{"formula": "SrInAlTe4", "sg": "No. 23", "xc": "r²SCAN", "volume [Å³ per atom]": 35.1}
{"formula": "MgBeO2", "sg": "Pna21", "case": "N on O's site, site 4a at 0.11 0.15 0.43, in the growth that favours it most", "xc": "r2SCAN with HSE06 band edges", "formation energy with Fermi level in mid gap [eV]": 1.65}
{"formula": "Ce(TeO3)2", "sg": "No. 14", "xc": "r²SCAN", "field gradient Vzz (Ce) [×10²¹ V/m²]": 12.0, "field gradient's asymmetry (Ce)": 0.19}
{"formula": "Y3GeSe2", "sg": "No. 71", "xc": "r²SCAN", "bulk modulus [GPa]": 76}